Calculated properties

Q: What does HISS give for hexagonal Ti4AuSiC2 (space group P-6m2)?
A: The unit cell volume (Z = 1) is 104.4 Å³ and the volume per atom is 13.04 Å³.

Q: What does PET-OMat-S (machine-learned potential) give for monoclinic Li2Ba2ZrSe3S2 (space group C2/m)?
A: The unit cell volume (20 atoms) is 516.0 Å³.

Task: estimate the PBEsol result for cubic Li3In (space group Fm-3m).
Answer: unit cell volume 285.9 Å³ and number of atoms in the cell 16

Q: What does PBEsol give for Sn3Si8Ge (space group P31m)?
A: The cell volume (Z = 1) is 282.6 Å³.

Task: estimate the r²SCAN result for triclinic Rb5AuSn4 (space group P-1).
Answer: unit cell volume 900.8 Å³ and number of atoms in the cell 20

Q: What does r²SCAN give for CaNbVIr2 (space group I-4m2)?
A: The cell volume (Z = 2) is 194.2 Å³ and the volume per atom is 19.42 Å³.

Task: estimate the PET-MAD-S 1.6 (machine-learned potential) result for BiSb (space group P2/c).
Answer: cell volume 274.3 Å³ and number of atoms in the cell 8

Task: estimate the PET-OMAD-S (machine-learned potential) result for tetragonal CaRh2GaGe (space group P4/nmm).
Answer: unit cell volume 174.7 Å³, number of atoms in the cell 10 and volume per atom 17.47 Å³

Q: What does r2SCAN+U give for Cs2MnO4 (space group Pnma)?
A: The unit cell volume is 591.6 Å³, the number of formula units Z is 4 and the volume per atom is 21.13 Å³.

Q: What does PBE+U give for orthorhombic MgVFeO4 (space group Cmcm)?
A: The unit cell volume (28 atoms) is 333.5 Å³.

Q: What does BEEF-vdW give for scheelite-type CaMoO4?
A: The cell volume V (Z = 4) is 329.9 Å³.

Task: estimate the HSE06 result for tetragonal Bi2O2Se (space group I4/mmm).
Answer: unit-cell volume (10 atoms) 183.9 Å³